Calculated properties

Sr2FeNbO6(100) slab (space group Fm-3m, No. 225), outermost layer FeNbO4, subsurface Sr2O2, from the bulk band edges
functional: r2SCAN+U
E_vac − E_CBM: 3.6 eV

CaSiSeO6 (space group P312, No. 149)
functional: SOGGA11
mean electronic dielectric constant ε_∞: 3.236
mean long-wavelength refractive index: 1.799
linear birefringence (e-ray index minus o-ray index): -0.184

HgCd2SeS2 (space group Cmc21)
functional: GW (G0W0@r2SCAN)
theoretical E_g^dir: 1.50 eV
quasiparticle weight at the valence band maximum: 0.75
quasiparticle residue at the bottom of the conduction band: 0.78
theoretical band gap with SOC: 1.46 eV
theoretical lowest direct energy gap with spin–orbit effects: 1.46 eV

Ho5Tc2O12 (space group C2/m, No. 12)
functional: r²SCAN
electron effective mass for density of states calculations: 8.4 mₑ
CB effective density of states at 300 K: 6.2e+20 cm^-3
energy offset of the next same-spin conduction band: 0.93 eV
hole effective mass m_p*: 4.4 mₑ
hole DOS effective mass: 5.4 mₑ
effective DOS N_v (T = 300 K): 3.1e+20 cm^-3

MoCu4 (space group I4/mmm)
functional: r²SCAN
spectral position of the reflectivity minimum: 480 nm
reflectivity at the dip: 55 %

TlGa15S16 (space group P3m1, No. 156)
functional: HSE06+D3
theoretical VBM–CBM gap: 2.1 eV

BaMg10Au2 (space group Fmmm)
functional: r²SCAN
bulk modulus: 42 GPa

Ga2AlAs3 (space group I-4m2, No. 119), at p = 1.5 GPa
functional: HSE03
theoretical VBM–CBM gap: 1.7 eV

MgNb2S4 (space group Pnnm)
functional: HSE
ε_∞: 11.6
refractive index n: 3.40
birefringence: 1.272
below-bandgap Fresnel reflectance: 0.298
optical polarizability: 23.6 Å³ per formula unit

ZrSe2 (space group P-6m2, No. 187)
functional: r2SCAN+rVV10
avg. Bader charge (Zr): 1.98 e
avg. Bader charge (Se): -0.99 e

CrRh2Pt (space group I-4m2)
functional: r2SCAN with spin–orbit coupling
MAE/V: -3.86 MJ/m³
magneto-crystalline anisotropy energy E_MCA: -1.3 meV per magnetic atom

W3Te2Se4 (space group P-6m2, No. 187)
functional: r2SCAN+rVV10
E above hull: 50 meV per atom
cohesive energy E_c: 4.95 eV per atom
mass per unit volume: 9.05 g/cm³
formation energy E_f calculated with spin–orbit coupling (SOC): -0.371 eV per atom